First-principles data

At the HSE12 level, tetragonal V3Hf3C5N (space group P4/mmm) shows a computed E_gap of 0.00 eV.

At the r²SCAN + SOC level, CsGeICl2 (space group Cm) shows a valence-band spin splitting of 0.00 meV, a k-linear spin-splitting coefficient of the valence band of 0.26 eV Å and a magnitude of the conduction-band spin splitting of 0.00 meV.

According to PBEsol+D3(BJ), Cu2HgSiO4 (space group Pmn21) (-2.25% uniaxial strain along [010], other dimensions held) has a computed E_gap of 0.00 eV.

According to r²SCAN+rVV10, rhombohedral SnCe3Cs3Se8 (space group R-3m) has a current spin polarisation P of -37 %.

At the r²SCAN+rVV10 with HSE06 band edges level, Sn on Sb's site in Sb2Se3 (space group C2/m) (site 4i at 0.11 0 0.45, in the growth that favours it most) shows a defect formation enthalpy with the Fermi energy at midgap of 0.13 eV.

According to r²SCAN, rhombohedral Al3GaBAs5 (space group R3m) (-2.25% biaxial strain in the (0001) plane) has a frequency of the lowest Γ-point optical mode (negative values denote imaginary frequencies) of 51.17 cm⁻¹.

According to r²SCAN, the (001) surface of W3Al2Si4 (space group C2) has a WF of 4.32 eV.

According to r²SCAN+U, double perovskite PtCoLa2O6 has a phonon free energy F_ph(50 K) of 57 meV atom⁻¹, a phonon free energy F_ph(100 K) of 54 meV atom⁻¹, a phonon free energy F_ph(200 K) of 43 meV atom⁻¹, a phonon free energy F_ph(298 K) of 24 meV atom⁻¹, a phonon free energy F_ph(600 K) of -74 meV atom⁻¹ and a phonon free energy F_ph(1000 K) of -260 meV atom⁻¹.

At the HSE06 level, triclinic GaPSSe3 (space group P1) (+1% biaxial strain in the (001) plane) shows a computed smallest valence-to-conduction band gap at the same k-point of 2.940 eV.

According to r²SCAN, tetragonal AuRhSc2 (space group P4/mmm) has a V_zz(Sc) of -0.46 ×10²¹ V/m², a scandium electric field gradient (EFG) asymmetry parameter of 0.10, a Sc quadrupolar coupling constant C_Q (absolute value) of 2.43 MHz, a Sc NQR frequency ν_NQR (highest line) of 0.519 MHz, a V_zz(Rh) of 0.71 ×10²¹ V/m² and a rhodium electric field gradient (EFG) asymmetry parameter of 0.18.

At the r²SCAN+rVV10 level, La8As2O8Se (space group C2/m) shows an atomic volume of 21.9 A^3/atom.

According to r²SCAN+rVV10, AlTi4N3 (0001) [P63/mmc] grown on HfZrO4 (001) [P-1] [baddeleyite (001)] (remark: this method failed a lab check: work of separation) has an ideal work of separation of 2.90 J/m².